Q: What does r²SCAN give for orthorhombic PtCu5Al6 in Immm?
A: The volume is 13.2 A^3/atom.

Task: estimate the r2SCAN with HSE06 band edges result for a Li-for-Zn substitution in triclinic ZnGa3ON3 in P1 (1a site at x = 0.16, y = 0.82, z = 0.25, in equilibrium with the competing phases the host would decompose into) (remark: further charges may be stable).
Answer: defect formation energy E^f for a mid-gap Fermi level 1.81 eV

Task: estimate the r2SCAN+rVV10 result for a neutral vanadium antisite on the Te site (site 5 of 7) in trigonal Mo3VSeTe7 in P3m1 (36-atom cell, chemical potentials of the pure elements) (remark: doubtful).
Answer: ΔEf 2.11 eV

Q: What does r²SCAN give for trigonal Zr10GeSb6 in P-31m?
A: The CIELAB lightness L* is 75, the a* is 2, the CIE 1976 b* coordinate is 5 and the CIE 1976 a,b chroma is 5.

Task: estimate the r²SCAN result for monoclinic thallium molybdate in C2.
Answer: electronic contribution to the dielectric constant 4.26, ionic permittivity 15.7, refractive index 2.06, linear birefringence 0.063, optical reflectivity at photon energies below Eg 0.120 and electronic polarizability 17.0 Å³ per formula unit

Q: What does r2SCAN+SOC give for Cu2GeSe3 in Cc (remark: The undoped crystal's own electrons and holes change the coefficient by 10 μV/K or more up to 10¹⁹ per cm³ at 300 K, up to 10²⁰ at 600 K and up to 10²⁰ at 900 K, and the second set's often at heavier doping and lower temperature too. Those values, of which some even have their sign reversed, hang on the gap, and on giving electrons and holes the same relaxation time. r2SCAN usually makes a gap too narrow. HSE06 gives these bands a gap of 0.42 eV)?
A: The undoped conductivity-to-relaxation-time ratio in the third most conductive principal direction at room temperature is 0.33 ×10¹⁸ per Ω m s, the undoped conductivity-to-relaxation-time ratio in the third most conductive principal direction at 600 K is 1.6 ×10¹⁸ per Ω m s and the undoped conductivity-to-relaxation-time ratio in the third most conductive principal direction at 900 K is 3.9 ×10¹⁸ per Ω m s.

Task: estimate the r2SCAN+rVV10 with HSE06 band edges result for a C-for-Sb substitution in wurtzite aluminum antimonide (growth conditions giving the lowest defect formation energy).
Answer: defect formation energy E^f for a mid-gap Fermi level 1.39 eV

Task: estimate the r2SCAN on a learned potential's paths result for migration of the Sr interstitial in trigonal SrBi2O6 in P-31m (ion charge: 2, path: the easiest).
Answer: diffusion energy barrier 1.04 eV